According to HSE, Au2 Ca1 F8 in I422 has an optical dielectric constant of 2.44, a refractive index of 1.56, a birefringence of 0.052, a sub-gap reflectivity R of 0.048 and an optical polarizability of 12.8 Å³ per formula unit. According to r2SCAN+U, Ag1 O3 Pu1 in Pnma has a Pu local moment of 2.80 μ_B. According to MACE-MPA-0 (machine-learned potential), Au1 Cs1 Se2 Zn1 in Cmme has a wavenumber of the lowest-lying optical phonon at the Brillouin zone centre (negative if imaginary) of 30.55 cm-1. At the r²SCAN level, monoclinic InVO4 in C2/m shows a conduction-band effective mass of 3.50 m_e. At the r²SCAN level, B2 Ba2 Mg2 O10 Te1 in Cmce (600 K) shows a κL,a of 2.0 W/(m K), a lattice thermal conductivity along the b axis of 1.6 W/(m K) and a κ_lat (c axis) of 1.5 W/(m K). At the HSE06+SOC level, Ag3 Cs1 Se2 in C2/m shows a thermoelectric power of the undoped crystal along its lowest-resistivity direction at 900 K of 31 μV/K, a thermoelectric power of the undoped crystal along its second-best conducting axis at 600 K of -800 μV/K, a thermoelectric power of the undoped crystal along its second-best conducting axis at 900 K of -574 μV/K, a thermopower S at 600 K (undoped, direction of third-highest electrical conductivity) of -686 μV/K and a thermopower S at 900 K (undoped, direction of third-highest electrical conductivity) of -449 μV/K. According to r²SCAN, Mg6PdO8 in Fm-3m (at 300 K) has a median MFP of heat-carrying phonons of 57 nm, a median group speed of heat-conducting phonon modes of 4.8 km/s and a median relaxation time of heat-carrying phonons of 11 ps. According to r²SCAN, Ag1 Ti3 in Pm-3n (under biaxial strain of -2% in the (001) plane) has a wavenumber of the lowest-lying optical phonon at the Brillouin zone centre (negative if imaginary) of 121.7 cm-1. At the r²SCAN level, C2 Co1 Ti4 in Cmcm shows a cobalt electric field gradient (Vzz) of -7.79 ×10²¹ V/m², an EFG asymmetry parameter η at the Co site of 0.45, an abs(CQ) for Co of 79.1 MHz, a highest Co NQR frequency of 16.6 MHz, a carbon electric field gradient (Vzz) of -0.27 ×10²¹ V/m² and an EFG asymmetry parameter η at the C site of 0.77. At the B3LYP level, Be2 Mg3 Se2 Te3 in R3m (under biaxial strain of +2% in the (0001) plane) shows a calculated bandgap energy of 2.82 eV. At the PET-OMat-S (machine-learned potential) level, F5 Sr1 Ti1 in C2/c (at a pressure of 6 GPa) shows a wavenumber of the lowest-lying optical phonon at the Brillouin zone centre (negative if imaginary) of 57.87 cm-1. At the r²SCAN level, Cu4 Mg1 Nb2 Te8 in I-42m shows a crystal density of 5.49 g cm⁻³, a ΔE vs. competing phases of 62 meV/atom and an atomisation energy per atom of 3.63 eV/atom. At the r²SCAN level, the (0001) facet of Ga2 La1 Pt2 Y1 in P-3m1 (top layer a half layer of La, then PtGa) shows a vertical relaxation of surface lanthanum (negative towards the centre of the slab) of -0.40 Å. At the r²SCAN level, FePtMnNi5 in P4/mmm shows a crystal density of 10.61 g cm⁻³, a mean NN distance of 2.489 Å, a cell parameter a of 3.623 Å, a lattice parameter c of 7.143 Å and an average nearest-neighbor distance at the 12-coordinate Mn site of 2.605 Å. According to r²SCAN, ScMgIr2 in P4/mmm has an elastic shear modulus of 85.6 GPa, a modulus of elasticity in tension of 220 GPa, a Poisson's ratio σ of 0.28, a crystal density of 12.1 g cm⁻³, a bulk modulus (K) of 168 GPa and a universal elastic anisotropy (AU) of 0.08. According to r2SCAN shifted to the HSE06 gap, lead vanadate fluorapatite (Pb5V3O12F) has a long-wavelength refractive index of 2.18, an optical dielectric constant of 4.74, an index of refraction at 589 nm of 2.25, a long-wavelength birefringence of 0.014, an optical birefringence at 589 nm of 0.022 and an Abbe number Vd of 21.